DFT results

Q: What does DFT (r2SCAN) give for SrCa3S4 (space group P4/mmm)?
A: The directional harmonic mean hole mass ⟨1/mh*⟩⁻¹ is 0.534 m_e.